ScRu₄Ge₃ (I4/mmm) by r2SCAN -> reflectance (λ = 450 nm) 49 %, reflectance (λ = 550 nm) 48 %, reflectance (λ = 633 nm) 45 %, reflectance (λ = 650 nm) 45 %